First-principles data

Formula	Symmetry	Theory	Relative contribution of one type of magnetic ion to the states at the poorer band edge (DMFT) [%]
Na$_{2}$Ti$_{4}$O$_{9}$ (sodium tetratitanate)	C2/m	r²SCAN+DMFT at 600 K	0.00